Computed values

Q: What does r2SCAN+rVV10 give for UHgSr2S5 [Cmc21, No. 36]?
A: The mean Bader charge (Sr) is 1.56 e, the mean Bader charge (Hg) is 0.48 e, the mean Bader charge (U) is 2.09 e and the mean Bader charge (S) is -1.14 e.

Task: estimate the r²SCAN result for TaU2Na3N6 [C2/m, No. 12].
Answer: energy above hull 10 meV/atom, cohesive energy 5.45 eV/atom, density 8.06 g/cm³ and formation energy with spin-orbit coupling -1.237 eV/atom

Q: What does r2SCAN+rVV10 give for SnTiY2O6 [P21/m, No. 11]?
A: The calculated least direct gap is 1.20 eV.

Task: estimate the r²SCAN result for SnZn2Ba2 [Cmmm, No. 65].
Answer: wavelength (dip in reflectance) 580 nm and reflectance (dip in reflectance) 42 %

Task: estimate the r2SCAN+rVV10 result for Cu2SrBaSb2 [P-3m1, No. 164].
Answer: colour CIELAB (L*) 75, colour CIELAB (a*) -4, colour CIELAB (b*) 6 and colour CIELAB (C*) 7

Task: estimate the r²SCAN result for UDyN2 [R-3m, No. 166].
Answer: volume 14.7 Å³ per atom

Q: What does r2SCAN+rVV10 give for TaS3 [C2/m, No. 12]?
A: The permittivity at 633 nm (ε1) is 10 and the permittivity at 633 nm (ε2) is 2.4.

Q: What does r2SCAN-L give for Pd3AgNb6 [Amm2, No. 38]?
A: The density of states within about 0.2 eV of the Fermi level is 0.767 states/eV per atom.

Task: estimate the r²SCAN result for K2CrH5 [P4/mmm].
Answer: electron effective mass 0.96 electron masses

Q: What does PET-MAD-S 1.6 (machine-learned potential) give for Ga2SSe2 [C2/m, No. 12]?
A: The formation energy is -0.58 eV per atom.

Q: What does r²SCAN give for Au2ZnO4 [I41/a, No. 88]?
A: The volume is 12.0 Å³ per atom.

Q: What does r2SCAN+rVV10 give for C10H16N2O3S4 [C2/c, No. 15]?
A: The electron effective mass is 9.30 electron masses.

Task: estimate the r2SCAN+rVV10 result for PtNiTe3 [R-3m, No. 166].
Answer: unscreened plasma energy of free electrons 3.37 eV, least unscreened plasma energy over polarisations 2.07 eV, lowest plasmon 18.79 eV, plasmonic quality −ε1/ε2 at 633 nm 0.19, sunlight absorbed by an opaque piece 40 % and daylight through a 10 nm film 23 %

Q: What does r²SCAN give for Mo15Se19 [R-3c, No. 167]?
A: The formation energy is -0.58 eV per atom.

Task: estimate the PBEsol result for ThMg2S4 [Cmmm, No. 65].
Answer: lowest optical phonon at the zone centre (negative if imaginary) 52.98 cm⁻¹, mean electronic relative permittivity 6.099 and long-wavelength refractive index (mean over directions) 2.470

Q: What does r2SCAN+U give for FeBa2O3F [P4/nmm, No. 129]?
A: The magnetic moment is 0.00 μB per atom.